First-principles data

When CrTi4Se8 [C2/m] is calculated with r²SCAN, the maximum spin moment within an atomic sphere is 3.31 μB. When monoclinic Ca2 Ni1 O6 Po1 [P2<sub>1</sub>/c, No. 14] is calculated with r2SCAN+U, the maximum spin moment within an atomic sphere is 1.67 μB and the energy by which the best altermagnetic configuration is favored over the best non-altermagnetic one is -1.8 meV per magnetic atom. When tetragonal As2 Cu1 Gd1 [P4/nmm, No. 129] is calculated with r²SCAN, the maximum spin moment within an atomic sphere is 7.04 μB. We ran r2SCAN+U on Na3FeF6 [P21/c] and found that its maximum spin moment within an atomic sphere is 4.09 μB, its mean spin splitting ⟨ΔE<sub>s</sub>⟩ of the filled bands (topmost 1 eV) is 0.006 eV, its average spin splitting within 1 eV above the conduction band minimum is 0.00 eV and its energy by which the best altermagnetic configuration is favored over the best non-altermagnetic one is 0.0 meV per magnetic atom. When monoclinic Mn1 Pd1 Te4 [C2/m, No. 12] is calculated with r2SCAN+rVV10, the maximum spin moment within an atomic sphere is 3.70 μB. When tetragonal Cr1 Ir1 Rh2 [P4/mmm, No. 123] is calculated with r²SCAN, the maximum spin moment within an atomic sphere is 2.70 μB. We ran r²SCAN on orthorhombic Cu1 Fe2 Y6 [Immm, No. 71] and found that its maximum spin moment within an atomic sphere is 2.43 μB. When monoclinic Co3 O16 P4 Ti1 [Pm, No. 6] is calculated with r2SCAN+U, the maximum spin moment within an atomic sphere is 3.03 μB.